First-principles data

According to GW (G0W0@r2SCAN), Cu₂CdSiSe₂S₂ [Fmm2] has a Z factor at the valence band edge of 0.71 and a renormalisation factor Z at the conduction-band minimum of 0.79. According to GW (G0W0@r2SCAN), LaMg₂H₇ [P4₁2₁2] has a Z factor at the valence band edge of 0.78 and a renormalisation factor Z at the conduction-band minimum of 0.80. According to GW (G0W0@r2SCAN), MnPt3O6 [Cmmm] has a Z factor at the valence band edge of 0.72 and a renormalisation factor Z at the conduction-band minimum of 0.73.